Simulation summary

We ran r2SCAN meta-GGA on hexagonal Ge9O3N10 (P63/m, hexagonal) and found that its cell volume V is 676.7 Å³ and its number of formula units Z is 2.
We ran DFT (PBE) on rhombohedral InAlSe3 (R32, rhombohedral) and found that its volume of the unit cell (hexagonal axes, 30 atoms) is 715.2 Å³ and its volume per atom is 23.84 Å³.
When TaNbSn (I4mm) is calculated with r2SCAN meta-GGA, the cell volume V is 114.4 Å³ and the number of atoms in the cell is 6.
We ran DFT (PBEsol) on orthorhombic PtSiCSn (Pmm2, orthorhombic) and found that its unit cell volume (8 atoms) is 135.4 Å³.
We ran r2SCAN meta-GGA on monoclinic HgAu2SiSe2S2 (C2, monoclinic) and found that its unit-cell volume (16 atoms) is 383.4 Å³.
When BaSrO2 (P-6m2) is calculated with rigid-ion Morse (force field), the conventional cell volume is 75.73 Å³, the number of formula units Z is 1 and the volume per atom is 18.93 Å³.
We ran DFT (PBE) on VSe2 (Pnnm) and found that its unit cell volume is 116.8 Å³ and its number of formula units Z is 2.
We ran r2SCAN meta-GGA on orthorhombic HfGe3 (Cmcm, orthorhombic) and found that its unit-cell volume is 288.4 Å³ and its number of atoms in the cell is 16.
When monoclinic V4Mn5O12 (C2/c, monoclinic) is calculated with r2SCAN+rVV10, the unit cell volume is 921.3 Å³, the number of formula units Z is 4 and the volume per atom is 10.97 Å³.
When Tl2SeCl4Br2 (I4/mmm) is calculated with DFT (PBEsol), the volume of the conventional unit cell (18 atoms) is 487.9 Å³.
We ran r2SCAN meta-GGA on tetragonal Li4GeS4 (lithium thiogermanate) (I-4, tetragonal) and found that its cell volume V (18 atoms) is 363.4 Å³.
When hexagonal AgAl (P-6m2, hexagonal) is calculated with SCAN, the unit cell volume (2 atoms) is 32.38 Å³.